Simulation summary

Within PBEsol, the (100) surface plane of HfRu₂Si₂ (I4/mmm) (d_slab = 4.0 Å) is found to have an E_vac − EF of 4.82 eV.
Y₈Ga₃Se₄S (R3̄m) was studied in r²SCAN, where its real dielectric function ε1(633 nm) equals 1.4 and its imaginary part of the dielectric constant at a wavelength of 633 nm equals 9.1.
Within r²SCAN, Ba₃Au₄Zn₂Al₂ (P3̄m1) is found to have an Al 3p electron count per atom (filled states) of 2.2 and an occupied Al 3p band centre relative to EF of -2.97 eV.
Rb₂IrCl₆ (Fm3̄m) was studied in HSE06, where its calculated direct gap Eg^dir equals 1.41 eV.